Computed values

## YTaIr2Sb2 (space group I-42d), (101) surface
DFT (r2SCAN) results
remark: may be polar
surface energy per unit area: 1.75 J/m^2

## calcium zirconium sulfide Ca6ZrS8 (space group #225)
DFT (r2SCAN) results
F_vib(50 K): 38 meV atom⁻¹
F_vib(100 K): 36 meV atom⁻¹
F_vib(200 K): 22 meV atom⁻¹
F_vib(298 K): -3 meV atom⁻¹
F_vib(600 K): -119 meV atom⁻¹
F_vib(1000 K): -332 meV atom⁻¹

## Ni2Se3O8 (space group #15)
hybrid DFT (HSE06) results
calculated band gap Eg: 4.61 eV

## Zr(0001) (P63/mmc)/TiSi2(010) (Fddd) interface
r²SCAN+rVV10 results
W_sep: 3.53 J/m^2
minimum distance across the interface d_min: 2.62 Å
contact potential: 0.02 eV

## AgHg2AlS4 (space group I-42m), La on Hg's site, in the growth that favours it most
r²SCAN with HSE06 band edges results
formation energy at the VBM for charge state +1: -0.02 eV
formation energy at the VBM for charge state 0: 1.53 eV

## ytterbium cadmium sulfide Yb2CdS4 (space group #141), neutral point defect Cd_S, calculated in a cell of 28 atoms
SCAN+rVV10 results
remark: doubtful: a label or description may not fit the structure that was computed
density of states within about 0.4 eV of the Fermi energy: 0.276 states/eV per atom

## yttrium titanium tin oxide Y4Ti3SnO14 (space group #166)
DFT (r2SCAN) results
magnetic moment per atom: 0.00 μ_B/atom

## cadmoselite (CdSe)
r²SCAN with spin–orbit coupling results
remark: The undoped crystal's own electrons and holes change the coefficient by 10 μV/K or more up to 10¹⁸ per cm³ at 900 K, and the second set's often at heavier doping and lower temperature too. Those values hang on the gap, and on giving electrons and holes the same relaxation time. r2SCAN usually makes a gap too narrow. HSE06 gives these bands a gap of 1.45 eV
S_undoped(600 K) with DOS scattering: -852 μV/K
S_undoped(900 K) with DOS scattering: -562 μV/K

## intermetallic Ir2HfSn (space group #194)
DFT (r2SCAN) results
ρλ figure of merit along the worst transport axis: 17.4 ×10⁻¹⁶ Ω m²

## scandium zirconium silicide ScZrSi (space group #129)
DFT (r2SCAN) results
interband ε2 at 3 eV: 12
interband ε2 at 5 eV: 7.7

## intermetallic Sc8Ni2Ag (space group #12)
DFT (r2SCAN) results
distance between the nearest scandium and nickel atoms: 2.54 Å
distance between the nearest scandium and silver atoms: 2.94 Å
minimum Sc–Sc interatomic distance: 3.10 Å

## lutetium molybdenum oxide LuMoO4 (space group #15)
r²SCAN+U results
K0: 175 GPa